Calculated properties

When Tl2Hg2ZnS4 [#15] (carriers: holes, per-atom: 0.05) is calculated with PBEsol, the superconducting transition temperature at a doping of 0.05 holes per atom is 3.4 K, the anisotropic Tc at a doping of 0.05 holes per atom is 3.5 K, the e-ph coupling parameter with 0.05 electrons removed per atom is 0.99 and the logarithmically averaged phonon frequency ωln for hole doping of 0.05 per atom is 4.6 meV.